Q: What does r2SCAN+rVV10 give for Sr2PdAs3 in Fmmm?
A: The Im ε_inter at ħω = 0.5 eV is 9.8, the Im ε_inter at ħω = 0.75 eV is 18, the Im ε_inter at ħω = 1 eV is 8.7, the Im ε_inter at ħω = 1.25 eV is 7.4, the Im ε_inter at ħω = 1.5 eV is 8.3 and the Im ε_inter at ħω = 2 eV is 11.

Q: What does r2SCAN give for MgPd14Bi in P4/mmm?
A: The Im ε_inter at ħω = 0.5 eV is 116, the Im ε_inter at ħω = 0.75 eV is 70, the Im ε_inter at ħω = 1 eV is 52, the Im ε_inter at ħω = 1.25 eV is 37, the Im ε_inter at ħω = 1.5 eV is 28 and the Im ε_inter at ħω = 2 eV is 19.

Q: What does r2SCAN give for Y2RhAs2 in P63/mmc?
A: The Im ε_inter at ħω = 3 eV is 9.3 and the Im ε_inter at ħω = 5 eV is 8.8.

Task: estimate the r2SCAN result for CaPd9In2 in P4/mmm.
Answer: Im ε_inter at ħω = 0.5 eV 75, Im ε_inter at ħω = 0.75 eV 64, Im ε_inter at ħω = 1 eV 37, Im ε_inter at ħω = 1.25 eV 24, Im ε_inter at ħω = 1.5 eV 24 and Im ε_inter at ħω = 2 eV 21

Q: What does r2SCAN give for V2Os3Si2 in R3m?
A: The Im ε_inter at ħω = 0.5 eV is 0.29, the Im ε_inter at ħω = 0.75 eV is 2.2, the Im ε_inter at ħω = 1 eV is 4.5, the Im ε_inter at ħω = 1.25 eV is 19, the Im ε_inter at ħω = 1.5 eV is 24 and the Im ε_inter at ħω = 2 eV is 27.

Task: estimate the r2SCAN result for Y2MnAuC in P4/mmm.
Answer: Im ε_inter at ħω = 3 eV 8.9 and Im ε_inter at ħω = 5 eV 6.2

Task: estimate the r2SCAN result for YRhSi in P21/c.
Answer: Im ε_inter at ħω = 0.5 eV 33, Im ε_inter at ħω = 0.75 eV 29, Im ε_inter at ħω = 1 eV 28, Im ε_inter at ħω = 1.25 eV 26, Im ε_inter at ħω = 1.5 eV 23 and Im ε_inter at ħω = 2 eV 18

Q: What does r2SCAN give for Y6NiZn5 in Cmmm?
A: The Im ε_inter at ħω = 0.5 eV is 50, the Im ε_inter at ħω = 0.75 eV is 29, the Im ε_inter at ħω = 1 eV is 20, the Im ε_inter at ħω = 1.25 eV is 17, the Im ε_inter at ħω = 1.5 eV is 14 and the Im ε_inter at ħω = 2 eV is 15.

Q: What does r2SCAN give for Nb5Ge in Cmmm?
A: The Im ε_inter at ħω = 0.5 eV is 111, the Im ε_inter at ħω = 0.75 eV is 66, the Im ε_inter at ħω = 1 eV is 49, the Im ε_inter at ħω = 1.25 eV is 47, the Im ε_inter at ħω = 1.5 eV is 43 and the Im ε_inter at ħω = 2 eV is 26.

Task: estimate the r2SCAN result for Ba2Au4Ga3Sn in P-4m2.
Answer: Im ε_inter at ħω = 3 eV 6.4 and Im ε_inter at ħω = 5 eV 6.4

Q: What does r2SCAN give for SrZnAl in P-6m2?
A: The Im ε_inter at ħω = 3 eV is 10 and the Im ε_inter at ħω = 5 eV is 4.1.

Task: estimate the r2SCAN result for La2Ni4AuSn3 in P-4m2.
Answer: Im ε_inter at ħω = 0.5 eV 63, Im ε_inter at ħω = 0.75 eV 32, Im ε_inter at ħω = 1 eV 25, Im ε_inter at ħω = 1.25 eV 19, Im ε_inter at ħω = 1.5 eV 20 and Im ε_inter at ħω = 2 eV 14

Q: What does r2SCAN give for BaMgIn in P4/nmm?
A: The Im ε_inter at ħω = 3 eV is 13 and the Im ε_inter at ħω = 5 eV is 3.1.

Q: What does r2SCAN give for Sc3Zr2N4 in R-3m?
A: The Im ε_inter at ħω = 3 eV is 3.1 and the Im ε_inter at ħω = 5 eV is 5.0.

Q: What does r2SCAN give for Sr2PdAu3Ge4 in P-4m2?
A: The Im ε_inter at ħω = 0.5 eV is 62, the Im ε_inter at ħω = 0.75 eV is 40, the Im ε_inter at ħω = 1 eV is 30, the Im ε_inter at ħω = 1.25 eV is 23, the Im ε_inter at ħω = 1.5 eV is 15 and the Im ε_inter at ħω = 2 eV is 9.9.

Task: estimate the r2SCAN result for Gd3N2S in P-3m1.
Answer: Im ε_inter at ħω = 3 eV 4.2 and Im ε_inter at ħω = 5 eV 5.5

Q: What does r2SCAN give for Zr2PdAl3 in P63/mmc?
A: The Im ε_inter at ħω = 0.5 eV is 61, the Im ε_inter at ħω = 0.75 eV is 51, the Im ε_inter at ħω = 1 eV is 34, the Im ε_inter at ħω = 1.25 eV is 27, the Im ε_inter at ħω = 1.5 eV is 21 and the Im ε_inter at ħω = 2 eV is 20.

Task: estimate the r2SCAN+rVV10 result for Y6As5Te in C2/m.
Answer: Im ε_inter at ħω = 3 eV 9.8 and Im ε_inter at ħω = 5 eV 9.3

Task: estimate the r2SCAN result for Y3Mg2Zn2 in C2/m.
Answer: Im ε_inter at ħω = 3 eV 12 and Im ε_inter at ħω = 5 eV 5.2

Task: estimate the r2SCAN result for Ir7Si in Fm-3m.
Answer: Im ε_inter at ħω = 0.5 eV 64, Im ε_inter at ħω = 0.75 eV 64, Im ε_inter at ħω = 1 eV 39, Im ε_inter at ħω = 1.25 eV 35, Im ε_inter at ħω = 1.5 eV 40 and Im ε_inter at ħω = 2 eV 33

Task: estimate the r2SCAN result for Ru3RhAl4 in P4/mmm.
Answer: Im ε_inter at ħω = 0.5 eV 60, Im ε_inter at ħω = 0.75 eV 20, Im ε_inter at ħω = 1 eV 7.9, Im ε_inter at ħω = 1.25 eV 6.2, Im ε_inter at ħω = 1.5 eV 5.6 and Im ε_inter at ħω = 2 eV 5.9

Task: estimate the r2SCAN result for C40 tantalum digermanide.
Answer: Im ε_inter at ħω = 3 eV 27 and Im ε_inter at ħω = 5 eV 17

Q: What does r2SCAN give for Mg4AgIn2 in Cmmm?
A: The Im ε_inter at ħω = 0.5 eV is 99, the Im ε_inter at ħω = 0.75 eV is 68, the Im ε_inter at ħω = 1 eV is 34, the Im ε_inter at ħω = 1.25 eV is 28, the Im ε_inter at ħω = 1.5 eV is 25 and the Im ε_inter at ħω = 2 eV is 21.

Q: What does r2SCAN give for YScMg2Au4 in R-3m?
A: The Im ε_inter at ħω = 3 eV is 7.7 and the Im ε_inter at ħω = 5 eV is 6.4.

Q: What does r2SCAN give for CaRh4B in P6/mmm?
A: The Im ε_inter at ħω = 3 eV is 12 and the Im ε_inter at ħω = 5 eV is 5.4.

Task: estimate the r2SCAN result for LaScPt2 in Amm2.
Answer: Im ε_inter at ħω = 3 eV 13 and Im ε_inter at ħω = 5 eV 9.7

Q: What does r2SCAN give for Sr2CuAu2 in C2/m?
A: The Im ε_inter at ħω = 0.5 eV is 64, the Im ε_inter at ħω = 0.75 eV is 41, the Im ε_inter at ħω = 1 eV is 24, the Im ε_inter at ħω = 1.25 eV is 18, the Im ε_inter at ħω = 1.5 eV is 15 and the Im ε_inter at ħω = 2 eV is 9.9.

Task: estimate the r2SCAN result for CoAuSe4 in P2/m.
Answer: Im ε_inter at ħω = 3 eV 14 and Im ε_inter at ħω = 5 eV 5.9

Task: estimate the r2SCAN result for Hf4NbC4 in I4/m.
Answer: Im ε_inter at ħω = 0.5 eV 44, Im ε_inter at ħω = 0.75 eV 23, Im ε_inter at ħω = 1 eV 24, Im ε_inter at ħω = 1.25 eV 22, Im ε_inter at ħω = 1.5 eV 15 and Im ε_inter at ħω = 2 eV 17

Q: What does r2SCAN give for Au5Ga in P21/m?
A: The Im ε_inter at ħω = 3 eV is 7.5 and the Im ε_inter at ħω = 5 eV is 5.4.

Task: estimate the r2SCAN result for Pa2AsON in P3m1.
Answer: Im ε_inter at ħω = 3 eV 9.3 and Im ε_inter at ħω = 5 eV 8.4

Q: What does r2SCAN give for Y2Pd3PtSi4 in P-4m2?
A: The Im ε_inter at ħω = 0.5 eV is 47, the Im ε_inter at ħω = 0.75 eV is 31, the Im ε_inter at ħω = 1 eV is 26, the Im ε_inter at ħω = 1.25 eV is 20, the Im ε_inter at ħω = 1.5 eV is 16 and the Im ε_inter at ħω = 2 eV is 13.